Simulation summary

| Compound | Symmetry | Case | Theory | Remark | Formation energy [eV/atom] | experiment |
|---|---|---|---|---|---|---|
| MgCuGa | Amm2 | - | DFT (r2SCAN) | - | -0.18 | - |
| Ag₃S₆Sc₂Y | #12 | - | DFT (r2SCAN) | - | -1.44 | - |
| AuNiY₂ | #38 | - | DFT (r2SCAN) | - | -0.64 | - |
| Pb₂S₈TiV | #164 | - | DFT (LDA) | doubtful: it includes the strain energy of another functional's geometry | -0.54 | - |
| Al₃Ti₆V | #11 | - | DFT (r2SCAN) | - | -0.29 | - |
| Al₂Ga₂Y | #139 | - | N12 | - | -0.34 | - |
| AgGa₂Pd₈ | #12 | - | DFT (r2SCAN) | - | -0.37 | - |
| Ca₂Ga₃GeZn₄ | #115 | - | DFT (r2SCAN) | - | -0.37 | - |
| GaGeTe₃ | #162 | - | r2SCAN+rVV10 | - | -0.16 | - |
| Ba₈IrRh₂ | #12 | - | r2SCAN+rVV10 | - | -0.15 | - |
| Ag₂Au₂Mg₃ | #166 | - | hybrid DFT (HSE06) | doubtful: it includes the strain energy of another functional's geometry | -0.39 | - |
| AgAl₄ | #166 | - | DFT (r2SCAN) | - | -0.01 | - |
| Cu3SbSe4 | I-42m | - | r2SCAN, corrected for spin-orbit coupling | - | -0.23 | formation enthalpy -178.6 kJ/mol (298 K, EMF) |
| Co3PdNi6 | P21/m | - | MACE-MPA-0 (machine-learned potential) | - | 0.01 | - |
| CaGa₈La₂Mg | #115 | (1+1) SL | hybrid DFT (HSE06) | - | -0.44 | - |
| BaRhIn3 | Pnma | - | DFT (r2SCAN) | - | -0.54 | - |
| AsAuRb₂ | #63 | - | DFT (LDA) | - | -0.52 | - |
| As₄Hf₇ | #12 | - | DFT (r2SCAN) | - | -0.95 | - |
| InO₆RuSb | #102 | - | DFT (r2SCAN) | - | -1.50 | - |
| cristobalite-type AsBO₄ | #82 | - | r2SCAN+rVV10 | - | -1.85 | - |
| Al₂CuMo | #123 | - | WC | - | -0.11 | - |
| Nb₂Si₆V | #21 | - | DFT (r2SCAN) | - | -0.49 | - |
| HfPt₈ | #139 | - | rev-vdW-DF2 | doubtful: it includes the strain energy of another functional's geometry | -0.56 | - |
| omeiite (As₂Os) | #58 | - | r2SCAN+rVV10 | - | -0.29 | - |